Simulation summary

Task: estimate the r2SCAN + spin-orbit coupling result for YCoGa (space group Pnma).
Answer: orbital contribution to the Co magnetic moment with spins oriented along the a axis 0.068 μ_B, μ_orb of Y (spins ∥ b) 0.000 μ_B and μ_orb of Co (spins ∥ b) 0.070 μ_B

Task: estimate the r2SCAN+rVV10 result for SrPdBi2 (space group P4/nmm).
Answer: Sr-4d N(EF) per eV per Sr atom 0.40, Pd-4d N(EF) per eV per Pd atom 0.38, Bi-6s N(EF) per eV per Bi atom 0.024 and Bi-6p N(EF) per eV per Bi atom 0.58

Q: What does DFT-r2SCAN give for Ce2GaAl5 (space group Amm2)?
A: The plasma energy is 2.43 eV, the Fermi velocity vF (rms) is 2.74 ×10⁵ m/s, the product of resistivity and mean free path is 26.2 ×10⁻¹⁶ Ω m², the minimum unscreened plasma frequency is 1.71 eV, the maximum plasma frequency is 3.43 eV and the resistivity scaling figure of merit ρλ for the best axis is 15.0 ×10⁻¹⁶ Ω m².

Q: What does DFT-r2SCAN give for Zr3NbGa2C2 (space group P3m1)?
A: The bulk modulus K is 146 GPa.

Task: estimate the DFT-r2SCAN result for Li3Sc2PuS6 (space group C2/m).
Answer: ΔEf -1.97 eV/atom

Q: What does DFT-HSE06 give for CaMo2O4 (space group Fd-3m) (temperature: 300) (remark: without scattering by spins)?
A: The BTE-calculated κ_latt in the direction of easiest heat flow at 300 K (DFT-HSE06) is 1.67 W m⁻¹ K⁻¹, the average isotopically pure lattice thermal conductivity at 300 K (BTE, HSE06) is 1.28 W m⁻¹ K⁻¹, the lattice thermal conductivity along the a axis at 300 K from the Boltzmann transport equation with HSE06 is 1.08 W m⁻¹ K⁻¹, the lattice thermal conductivity κb at 300 K from HSE06 BTE calculations is 1.08 W m⁻¹ K⁻¹ and the κL,c (300 K, BTE, HSE06) is 1.67 W m⁻¹ K⁻¹.

Task: estimate the r2SCAN+rVV10 result for La4IrSe2S (space group P2/m).
Answer: bandgap calculated with spin–orbit coupling (SOC) 0.00 eV

Q: What does DFT-r2SCAN give for Ba3SrCu4O8 (space group Cm) (+1% biaxial strain in the (010) plane)?
A: The cell parameter a is 7.837 angstrom, the b is 7.992 angstrom, the c-axis length is 8.505 angstrom, the ρ is 5.654 g/cm^3, the average nearest-neighbor distance is 2.078 angstrom and the min. Cu–1NN distance is 1.876 angstrom.

Task: estimate the DFT-r2SCAN result for Pt9ZnAl2 (space group P4/mmm).
Answer: modulus of the aluminum nuclear quadrupole coupling e²Qq/h 0.406 MHz and highest pure quadrupole resonance frequency of aluminum 0.122 MHz

Task: estimate the DFT-r2SCAN result for PdCu2Zn8 (space group Imm2).
Answer: ⟨V_Bader⟩(Pd) 18.2 Å3, ⟨V_Bader⟩(Cu) 13.9 Å3 and ⟨V_Bader⟩(Zn) 13.2 Å3

Task: estimate the r2SCAN with HSE06 band edges result for N on O's site in Li8PbO6 (space group R-3) (remark: further charges may be stable).
Answer: (3+/1+) level relative to the valence band maximum 0.82 eV, (3+/1+) level's depth below the conduction band minimum 3.27 eV, (1+/0) level relative to the valence band maximum 1.32 eV, donor ionization energy (1+/0) 2.77 eV, acceptor ionization energy (0/1-) 2.50 eV and (0/1-) level's depth below the conduction band minimum 1.58 eV

Task: estimate the DFT-r2SCAN result for SrCu2GeSe4 (space group I222).
Answer: Cu–Se nearest-neighbor distance 2.32 angstrom, Ge–Se nearest-neighbor distance 2.38 angstrom and Sr–Se nearest-neighbor distance 3.28 angstrom

Task: estimate the DFT-r2SCAN result for Pd9ZnIn2 (space group P4/mmm).
Answer: CIELAB lightness L* 85, CIELAB a* (+ red, − green) -1, yellowness (b*) 6 and chroma in the CIE L*a*b* colour space 6

Q: What does DFT-r2SCAN give for Ca6Au5Bi (space group Cmmm)?
A: The maximum ρλ over the transport axes is 25.7 ×10⁻¹⁶ Ω m².

Q: What does DFT-r2SCAN give for ZnO (space group P63mc) (at 300 K)?
A: The third-order force as a percentage of the second-order force for classical thermal displacements is 23, the percent of heat-carrying phonon scattering due to four-phonon processes is 15 and the wave-like tunneling share of κL in percent is 2.

Q: What does DFT-PBEsol give for Nb2W2CN2 (space group Imm2)?
A: The mean density of states in a window of roughly ±0.2 eV centred on EF is 0.357 states/eV per atom.